DFT results

Crystal  Space group  Theory  Net moment [μB/atom]
BaGaH<sub>5</sub>  No. 31  DFT (r2SCAN)  0.00
La4NiAg  P21/m  DFT (r2SCAN)  0.00